Calculated properties

Q: What does r2SCAN meta-GGA give for SrPdPtGe2 [I-4m2]?
A: The unscreened Drude plasma frequency ħω_p is 5.28 eV, the smallest principal value of unscreened ħω_p is 5.12 eV, the lowest bulk plasmon energy is 14.21 eV, the plasmonic quality factor −ε1/ε2 at 633 nm is 0.23, the total solar absorptance of an opaque surface is 40 % and the daylight transmittance of a 10 nm film is 48 %.

Task: estimate the r2SCAN meta-GGA result for La2Ni4AuP3 [P-4m2].
Answer: Re εr at 633 nm wavelength 3.1 and imaginary part of the dielectric function at 633 nm 15

Q: What does HSE06@PBE give for a sheet of Sb2SeS2 (+1.5% biaxial strain in its plane)?
A: The theoretical lowest direct band-gap energy E_dir is 1.728 eV.

Q: What does r2SCAN meta-GGA give for TaFeRuIr [Pmmm]?
A: The ħω_p is 4.35 eV, the √⟨v_F²⟩ is 4.21 ×10⁵ m/s, the ρ0 × λ is 12.1 ×10⁻¹⁶ Ω m², the smallest intraband plasma frequency is 3.96 eV, the ωp,max is 4.65 eV and the product of resistivity and electron mean free path along the most favourable axis is 10.4 ×10⁻¹⁶ Ω m².